First-principles data

* Tc₂O₃Cl₄ (C2/m): HSE maximum magnitude of the atomic-sphere moment μ(Tc) 0.84 Bohr magnetons, maximum magnitude of the atomic-sphere moment μ(Cl) 0.12 Bohr magnetons
* Mn₁₂Ge₄N₃ (P4/m): r²SCAN ΔHf -0.34 eV per atom
* La2Ir3AuSb4 (P-4m2), 121Sb Mössbauer spectrum: r²SCAN average Mössbauer isomer shift (IS) referenced to InSb 1.99 mm/s
* WTaN₂ (P-3m1): GGA-PBEsol atomic volume 10.3 Å³/atom
* A-type La₂O₃, H–Zr defect pair (Hᵢ–Zr_{La}): r²SCAN metastable transition level ε(2+/1+) measured from the VBM 3.67 eV, metastable transition level ε(1+/0) measured from the VBM 1.50 eV, metastable transition level ε(0/1-) measured from the VBM 4.09 eV, metastable transition level ε(1-/2-) measured from the VBM 4.07 eV
* TiHfZr7 (P-6m2): BLYP (remark: doubtful: it includes the strain energy of another functional's geometry) mixing enthalpy with respect to P6/mmm TiZr₈ and P6/mmm TiHf₈ -12.97 meV/atom
* Ga₃IrSc₃ (C2/m): r²SCAN Sc 3d contribution to N(EF) in states per eV per Sc atom 0.63, Ir 5d contribution to N(EF) in states per eV per Ir atom 0.41, Ga 4s contribution to N(EF) in states per eV per Ga atom 0.019, Ga 4p contribution to N(EF) in states per eV per Ga atom 0.37
* (C₄H₆O₆)(C₄H₄N₂) (P1): r2SCAN+rVV10 E_above_hull 233 meV/atom, cohesive energy of the solid 4.81 eV per atom, crystal density 1.67 g/cm^3